Calculated properties

crystal, space group, theory, electronic specific heat coefficient Cel/T [mJ/(mol K²)]
Ti4NbGa3, I4/mcm, PBEsol+DMFT, 35.928
GdFe2, No. 216, PBEsol+DMFT, 44.88